Q: What does r²SCAN give for CsF6PdZn (No. 74)?
A: The electron effective mass along [001] is 3.1 m_e and the electron effective mass along the a axis is 9.1 m_e.

Q: What does HSE give for At2Ce2Ge (No. 164)?
A: The theoretical Eg is 0.7 eV.

Task: estimate the r²SCAN result for Ge(111) with a VB2 overlayer.
Answer: interface energy 1.50 J m⁻²

Task: estimate the evGW@r2SCAN result for β-trilithium antimonide.
Answer: theoretical Eg 1.5 eV
Experiment gives it a band gap of 1.25 eV (β).

Task: estimate the HSE06 + spin-orbit coupling result for hole carriers in wollastonite-type calcium metagermanate (remark: The holes are so heavy that they may hop rather than move in bands, which the calculation assumes).
Answer: maximum power factor divided by relaxation time at room temperature 3.7 ×10¹⁰ W/(m K² s), maximum power factor divided by relaxation time at 600 K 4.5 ×10¹⁰ W/(m K² s) and maximum power factor divided by relaxation time at 900 K 5.1 ×10¹⁰ W/(m K² s)

Task: estimate the PET-OMat-S+D3(BJ) (machine-learned potential) result for CuInSTe (No. 1).
Answer: θD^el 215.1 K

Q: What does r2SCAN + spin-orbit coupling give for NaNbN2 (R-3m)?
A: The valence-band spin splitting is 0.00 meV, the VB spin-splitting coefficient α is 0.00 eV Å, the spin splitting ΔCB is 0.00 meV and the spin-splitting parameter α of the conduction band is 0.00 eV Å.

Q: What does r²SCAN give for FeAgZn (P4/nmm)?
A: The Fe–Fe nearest-neighbor distance is 2.43 Å, the minimum Fe–Zn interatomic distance is 2.58 Å and the minimum Ag–Zn interatomic distance is 2.72 Å.